{"formula": "monoclinic Cs1 Pa1 Se2", "sg": "P2_1/m", "xc": "r²SCAN+rVV10", "energy above the convex hull [meV per atom]": 55, "cohesive energy of the solid [eV/atom]": 4.77, "DOS at EF [per eV per atom]": 0.50, "band value of the electronic specific heat coefficient [mJ/(mol K²)]": 4.68, "D_calc [g cm⁻³]": 6.75, "energy of formation including the spin-orbit interaction [eV/atom]": -1.503}
{"formula": "tetragonal Ga3 La1 Pt1", "sg": "I-4m2", "xc": "r2SCAN", "energy above the convex hull [meV per atom]": 92, "cohesive energy of the solid [eV/atom]": 4.46, "DOS at EF [per eV per atom]": 0.40, "band value of the electronic specific heat coefficient [mJ/(mol K²)]": 4.65, "D_calc [g cm⁻³]": 9.19, "energy of formation including the spin-orbit interaction [eV/atom]": -0.819}
{"formula": "amorphous Bi69Si16Nb15 oxide", "xc": "r²SCAN+rVV10", "remark": "a learned potential made the glass", "vibrational entropy at 300 K [k_B per atom]": 3.03, "zero-point energy [meV per atom]": 62.2}
{"formula": "tetragonal Cu2 Ga1 Mg1 S4", "sg": "I-42m", "xc": "r2SCAN", "energy above the convex hull [meV per atom]": 46, "cohesive energy of the solid [eV/atom]": 3.83, "DOS at EF [per eV per atom]": 0.62, "band value of the electronic specific heat coefficient [mJ/(mol K²)]": 11.76, "D_calc [g cm⁻³]": 3.75}
{"formula": "NiCu5", "sg": "P-3m1", "xc": "PBEsol+DMFT", "coefficient of the T-linear term in the electronic heat capacity [mJ/(mol K²)]": 9.348}
{"formula": "triclinic CuC2NH2Br", "sg": "P-1", "xc": "r²SCAN+rVV10", "vibrational entropy at 50 K [J/(mol K)]": 23.8, "vibrational entropy at 100 K [J/(mol K)]": 56.0, "vibrational entropy at 200 K [J/(mol K)]": 102.9, "vibrational entropy at 298 K [J/(mol K)]": 136.5, "vibrational entropy at 600 K [J/(mol K)]": 211.4, "vibrational entropy at 1000 K [J/(mol K)]": 281.4}
{"formula": "hexagonal Cu1 Sb3 Sr2 Zn2", "sg": "P6_3/mmc", "xc": "r²SCAN+rVV10", "energy above the convex hull [meV per atom]": 0.0, "cohesive energy of the solid [eV/atom]": 3.16, "DOS at EF [per eV per atom]": 0.02, "band value of the electronic specific heat coefficient [mJ/(mol K²)]": 0.40, "D_calc [g cm⁻³]": 5.79, "energy of formation including the spin-orbit interaction [eV/atom]": -0.684}
{"formula": "TiPtGa", "sg": "P63/mmc", "xc": "r2SCAN", "energy above the convex hull [meV per atom]": 17, "cohesive energy of the solid [eV/atom]": 5.29, "DOS at EF [per eV per atom]": 0.43, "band value of the electronic specific heat coefficient [mJ/(mol K²)]": 3.06, "D_calc [g cm⁻³]": 11.33, "energy of formation including the spin-orbit interaction [eV/atom]": -0.883}